At the PBE level, the (10-10) surface of TaN [P63/mmc] (7.5 Å film) (remark: doubtful: it includes the strain energy of another functional's geometry) shows a surface energy per unit area of 2.41 J/m^2.